Calculations on Pd3SrBaP3 (space group Immm) with r2SCAN meta-GGA yield a mean interband ε2 from 800 to 2500 nm of 17. Calculations on Y3HfBi5 (space group P63/mcm) with r²SCAN+rVV10 yield a mean interband ε2 from 800 to 2500 nm of 27. Calculations on ZnIr2Zr (space group P4/mmm) with r2SCAN meta-GGA yield a mean interband ε2 from 800 to 2500 nm of 25. Calculations on SnGa3Ca2 (space group Cm) with r2SCAN meta-GGA yield a mean interband ε2 from 800 to 2500 nm of 36. With r2SCAN meta-GGA, we obtain for MgPd5Sb (space group P4/mmm) a mean interband ε2 from 800 to 2500 nm of 31. Calculations on Ir2Ca2Sb (space group C2/c) with r2SCAN meta-GGA yield a mean interband ε2 from 800 to 2500 nm of 21. With r2SCAN meta-GGA, we obtain for GaFeRh2 (space group P4/mmm) a mean interband ε2 from 800 to 2500 nm of 29. With r2SCAN meta-GGA, we obtain for SnAgHo (space group P63mc) a mean interband ε2 from 800 to 2500 nm of 12. Calculations on ScNb2Pt9 (space group P4/mmm) with r2SCAN meta-GGA yield a mean interband ε2 from 800 to 2500 nm of 30. With r2SCAN meta-GGA, we obtain for In3Co2La3 (space group C2/m) a mean interband ε2 from 800 to 2500 nm of 36. With r2SCAN meta-GGA, we obtain for Sn4PtPd15 (space group P4/mmm) a mean interband ε2 from 800 to 2500 nm of 58. With r2SCAN meta-GGA, we obtain for SrLaAgZn (space group F-43m) a mean interband ε2 from 800 to 2500 nm of 25. With r2SCAN meta-GGA, we obtain for TiMoB2 (space group Pmc21) a mean interband ε2 from 800 to 2500 nm of 41. Calculations on Sn2Al3La3 (space group Cmcm) with r2SCAN meta-GGA yield a mean interband ε2 from 800 to 2500 nm of 27. With r²SCAN+rVV10, we obtain for Pd2BaSb (space group Pmmn) a mean interband ε2 from 800 to 2500 nm of 10. Calculations on Ag2Pd6Mg (space group P42/mnm) with r2SCAN meta-GGA yield a mean interband ε2 from 800 to 2500 nm of 40. Calculations on HfTiPd4 (space group C2/m) with r2SCAN meta-GGA yield a mean interband ε2 from 800 to 2500 nm of 22. Calculations on Sn2Al3CoZr3 (space group P-62m) with r2SCAN meta-GGA yield a mean interband ε2 from 800 to 2500 nm of 26. Calculations on Rh2CoTa (space group P4/mmm) with r2SCAN meta-GGA yield a mean interband ε2 from 800 to 2500 nm of 22. Calculations on NbZr3N3 (space group Cmcm) with r2SCAN meta-GGA yield a mean interband ε2 from 800 to 2500 nm of 30. Calculations on AuBa2Te3 (space group Cmcm) with r²SCAN+rVV10 yield a mean interband ε2 from 800 to 2500 nm of 11. With r2SCAN meta-GGA, we obtain for Mo4W5V (space group P4/mmm) a mean interband ε2 from 800 to 2500 nm of 33. With r2SCAN meta-GGA, we obtain for Co2SrP2N (space group I4/mmm) a mean interband ε2 from 800 to 2500 nm of 19. With r2SCAN meta-GGA, we obtain for PtScSi (space group P-62m) a mean interband ε2 from 800 to 2500 nm of 17. Calculations on FeNi (space group I41/amd) with r2SCAN meta-GGA yield a mean interband ε2 from 800 to 2500 nm of 26. With r2SCAN meta-GGA, we obtain for InIr2Si2 (space group I4/mmm) a mean interband ε2 from 800 to 2500 nm of 31. With r2SCAN meta-GGA, we obtain for Bi3Ni4Y4Sb5 (space group P-4m2) a mean interband ε2 from 800 to 2500 nm of 34. Calculations on YCo2Al5 (space group Immm) with r2SCAN meta-GGA yield a mean interband ε2 from 800 to 2500 nm of 33. Calculations on Ni2Y4C5 (space group Pmm2) with r2SCAN meta-GGA yield a mean interband ε2 from 800 to 2500 nm of 11. Calculations on Ti2WSn (space group P4/mmm) with r2SCAN meta-GGA yield a mean interband ε2 from 800 to 2500 nm of 29. With r2SCAN meta-GGA, we obtain for GaZn2NiSc4 (space group R-3m) a mean interband ε2 from 800 to 2500 nm of 19. With r2SCAN meta-GGA, we obtain for CoThC2 (space group Amm2) a mean interband ε2 from 800 to 2500 nm of 13.